Calculated properties

PBEsol gives RbNbS2 (P-6m2) a unit cell volume (Z = 1) of 81.78 Å³. PBE gives KLaRu2O6 (P4/mmm) a conventional cell volume of 124.0 Å³ and a number of formula units Z of 1. PBEsol predicts that SnSi4 (Imm2, no. 44) has a unit cell volume of 450.0 Å³ and a number of formula units Z of 4. r2SCAN predicts that LiBe4B3N6 (P-3m1) has a unit cell volume (Z = 1) of 97.86 Å³ and a volume per atom of 6.990 Å³.